Computed values

Formula; Space group; Functional; Result
Ag1 H2 Na1 S2; Pm; r²SCAN; "unit cell volume 106.6 Å³; number of atoms in the cell 6"
Y2B3C2; Cmmm; optB86b-vdW; "unit cell volume 168.0 Å³; number of formula units Z 2"
P3 Y2 Zr1; Fmmm; vdW-DF2; unit cell volume (24 atoms) 540.2 Å³
In1 Pd5 Sb1; P4/mmm; r²SCAN; "unit cell volume 121.0 Å³; number of formula units Z 1; volume per atom 17.29 Å³"
F5 O7 V6; P1; r²SCAN+U; "unit cell volume 193.9 Å³; number of formula units Z 1"
Al1 As1 Ga1 In1 Sb2; C222; PBEsol; "unit cell volume 546.0 Å³; number of formula units Z 4; volume per atom 22.75 Å³"
Y2AgGe; Amm2; r²SCAN; unit cell volume (Z = 2) 193.3 Å³
Ga2HfO3; I4/mmm; r²SCAN; "unit cell volume 293.0 Å³; number of atoms in the cell 24"
Ag2 Al6 Co1 Ni1; Amm2; PET-OMat-S (machine-learned potential); "unit cell volume (20 atoms) 293.1 Å³; volume per atom 14.66 Å³"
Gd1 Nb1 O4; I41/a; r²SCAN; "unit cell volume 307.0 Å³; number of atoms in the cell 24; volume per atom 12.79 Å³"
half-Heusler TiNiGe; -; rSCAN; unit cell volume (12 atoms) 176.7 Å³
X2-Y2SiO5; C2/c; r²SCAN; "unit cell volume 858.2 Å³; number of atoms in the cell 64; volume per atom 13.41 Å³"
N2 Ta1 W1; Pmm2; RPBE; unit cell volume (4 atoms) 42.96 Å³
Li4CaCdSn2; R-3m; PBE; "unit cell volume (hexagonal axes) 493.5 Å³; number of formula units Z 3"
Al4 As1 In4 N2 P5; Imm2; PBEsol; "unit cell volume 643.6 Å³; number of formula units Z 2"
Cu1 Hg2 In1 Te4; Cm; MACE-MPA-0 (machine-learned potential); "unit cell volume 545.2 Å³; number of formula units Z 2; volume per atom 34.08 Å³"
Na6AgF12; R-3; r²SCAN; unit cell volume (hexagonal axes, 57 atoms) 783.2 Å³
TiCoCuNi; F-43m; EAM (force field); unit cell volume (16 atoms) 207.2 Å³
Mg2 O8 Os1 Ru1; P2; PBEsol; "unit cell volume (Z = 1) 129.4 Å³; volume per atom 10.78 Å³"
half-Heusler LiInSn; -; PET-OMAD-S (machine-learned potential); "unit cell volume 297.9 Å³; number of formula units Z 4"
Ge1 Ni1 Pt1 Si1; Pm; PBEsol; unit cell volume (Z = 2) 111.6 Å³
Ba1 O6 Sn1 Zr2; Amm2; SCAN; unit cell volume (Z = 2) 294.3 Å³
ordered Hf2.5Ti0.5Sn; I4/mmm; r²SCAN+SOC; unit cell volume (16 atoms) 334.8 Å³
Ga6 S2 Sb3 Se1; C2/m; PBEsol; "unit cell volume 496.9 Å³; number of atoms in the cell 24"